DFT results

* Ba6N3H2I (space group P-3m1): r2SCAN+rVV10 I quadrupolar coupling constant C<sub>Q</sub> (absolute value) 277 MHz, highest I NQR frequency 83.0 MHz